First-principles data

compound; symmetry; theory; result
hexagonal GaInO3; P63/mmc; PET-OMAD-S (machine-learned potential); unit cell volume (10 atoms) 115.8 Å³
CoCu3O16P4; Pm; r2SCAN+U; "unit cell volume (24 atoms) 294.2 Å³; volume per atom 12.26 Å³"
ScIn2N3; P-3m1; r2SCAN+rVV10; "unit cell volume 73.11 Å³; number of atoms in the cell 6"
O6Sr2TaZn; C2/m; DFT-r2SCAN; "unit cell volume 252.0 Å³; number of formula units Z 2; volume per atom 12.60 Å³"
AsBeNaO4; I-4; DFT-r2SCAN; "unit cell volume 168.6 Å³; number of atoms in the cell 14"
AlTaO4; P-421m; PET-OMat-S (machine-learned potential); "unit cell volume 131.8 Å³; number of formula units Z 2"
Ag2F4K; I4/mmm; DFT-r2SCAN; "unit cell volume 236.7 Å³; number of atoms in the cell 14"
Al11Ni2TaTi2; P4mm; PET-OMat-S (machine-learned potential); "unit cell volume 240.5 Å³; number of atoms in the cell 16"